Simulation summary

Crystal; Space group; Functional; Result
wurtzite ZnTe; P6_3mc; PBE; volume of the conventional unit cell (4 atoms) 118.1 Å³
MgCdIn4O8; F-43m; PET-MAD-S 1.6 (machine-learned potential); "volume of the unit cell 746.9 Å³; number of formula units Z 4; volume per atom 13.34 Å³"
Lu4ScRu3; P4/mmm; r2SCAN; "volume of the conventional unit cell 164.7 Å³; number of formula units Z 1"
AgSb; Fm-3m; HSE06; "unit-cell volume 189.3 Å³; number of atoms in the cell 8"
Zr5In3; Cmmm; HSE06; "volume of the unit cell (16 atoms) 355.7 Å³; volume per atom 22.23 Å³"
WRu5Al4; P4/mmm; BLYP; "unit-cell volume 145.7 Å³; number of atoms in the cell 10"
MgCdZn2Se4; R3m; r2SCAN; "cell volume V (hexagonal axes) 602.6 Å³; number of formula units Z 3"
ScSbS3; P21/m; LDA; volume of the unit cell (Z = 2) 218.6 Å³
ordered Al0.75In0.25P; P-43m; PBE+D4; unit cell volume (8 atoms) 171.2 Å³
BeTe; Fm-3m; r2SCAN; "volume of the unit cell 154.8 Å³; number of formula units Z 4"
Rb4VS4; P4_2/nmc; r2SCAN+rVV10; "conventional cell volume (18 atoms) 572.9 Å³; volume per atom 31.83 Å³"
MgCd2Se3; P-3m1; PBEsol; "cell volume 130.3 Å³; number of formula units Z 1"
Ta4GaSiN2; P-6m2; PET-OMat-S (machine-learned potential); "unit cell volume 109.3 Å³; number of atoms in the cell 8"
MnHP2O7; P2_1/c; r2SCAN+U; "unit cell volume 493.2 Å³; number of atoms in the cell 44"
HgGaSbTe; R3m; r2SCAN; "unit cell volume (hexagonal axes) 383.0 Å³; number of formula units Z 3"
ordered Ge0.7Si0.3; R3m; GFN1-xTB (tight binding); volume of the unit cell (hexagonal axes, 30 atoms) 708.7 Å³
Pb3HgZnS5; R3m; SevenNet-0 (machine-learned potential); "volume of the conventional unit cell (hexagonal axes) 894.4 Å³; number of atoms in the cell 30"
Rb3P6N11; P4_132; r2SCAN; "unit-cell volume 1166 Å³; number of atoms in the cell 80"
SrScIr; P4/nmm; r2SCAN; unit cell volume (Z = 2) 153.5 Å³
ZnSnS2; Pnma; r2SCAN; cell volume V (16 atoms) 374.9 Å³
CsCl-type AuZn; -; PBE; volume of the conventional unit cell (Z = 1) 32.45 Å³
monoclinic Cu2SiS3; Cc; HSE06; unit cell volume (Z = 4) 427.9 Å³
NaAuC2N2; R-3; PBEsol; "unit cell volume (hexagonal axes) 917.9 Å³; number of formula units Z 9; volume per atom 17.00 Å³"
MgMo2O7; R-3m; r2SCAN; unit cell volume (hexagonal axes, Z = 3) 626.1 Å³
NiScO2; R-3m; r2SCAN+U; "unit cell volume (hexagonal axes, Z = 3) 153.7 Å³; volume per atom 12.81 Å³"
SrO2; I4/mmm; r2SCAN; unit cell volume (Z = 2) 83.34 Å³
K2TaCl6; I4/mmm; MS2; unit cell volume (Z = 2) 485.1 Å³
In5P4As; Imm2; PBE+D3(BJ); "volume of the unit cell 527.8 Å³; number of formula units Z 2"
CaCu5-type YNi5; -; r2SCAN; "unit cell volume (Z = 1) 79.50 Å³; volume per atom 13.25 Å³"
C2H8NO2P; P2_1/c; r2SCAN+rVV10; volume of the conventional unit cell (Z = 4) 459.8 Å³
ullmannite-type NiSbSe; -; r2SCAN+rVV10; "unit cell volume 223.9 Å³; number of atoms in the cell 12; volume per atom 18.66 Å³"
NaTbO2; R-3m; r2SCAN; "volume of the unit cell (hexagonal axes) 167.5 Å³; number of formula units Z 3"